Cu2As (space group Fm-3m) by r²SCAN => cell volume (12 atoms) 181.3 Å³, volume per atom 15.11 Å³
ZrGeSb (space group P4/nmm) by GGA-PBEsol => cell volume 123.5 Å³, number of atoms in the cell 6
Bi(TeO3)F (space group P2_1/c) by r²SCAN+D4 => cell volume 369.8 Å³, number of formula units Z 4, volume per atom 15.41 Å³
tau-MnAl (space group P4/mmm) by r²SCAN => cell volume 27.78 Å³, number of formula units Z 1
AuCuIn2Pb4 (space group P3m1) by PET-MAD-S 1.6 (machine-learned potential) => cell volume (8 atoms) 214.8 Å³, volume per atom 26.85 Å³
Ru9Pt (space group P-6m2) by GGA-PBEsol => cell volume (10 atoms) 135.0 Å³
SrPt2In7 (space group I4/mmm) by r²SCAN => cell volume (Z = 2) 492.2 Å³, volume per atom 24.61 Å³
Cs2Li2TiO4 (space group P-1) by r²SCAN+rVV10 => cell volume 299.5 Å³, number of formula units Z 2
Ca2BiAs (space group P4/mmm) by GGA-PBEsol => cell volume 104.7 Å³, number of atoms in the cell 4, volume per atom 26.18 Å³
LuCoGa4Al (space group P4/mmm) by r²SCAN => cell volume 114.5 Å³, number of formula units Z 1
PmMgIr (space group P2_1/m) by r²SCAN => cell volume (18 atoms) 383.8 Å³
ScPb2TaO6 (space group P4/mbm) by r²SCAN => cell volume 268.9 Å³, number of formula units Z 2
Si3O2Cl8 (space group Pnma) by r²SCAN+rVV10 => cell volume (Z = 4) 1302 Å³
NaScSe2 (space group R-3m) by r²SCAN => cell volume (hexagonal axes, Z = 3) 275.5 Å³
tin hexathiohypodiphosphate (space group Pc) by r²SCAN+rVV10 => cell volume 467.0 Å³, number of formula units Z 2, volume per atom 23.35 Å³
Rb2ZrF4Cl2 (space group C2/m) by r²SCAN => cell volume 405.7 Å³, number of formula units Z 2, volume per atom 22.54 Å³